r2SCAN predicts that Pt3 V1 Zn2 in P4/mmm has a unit-cell volume of 85.12 Å³ and a number of formula units Z of 1.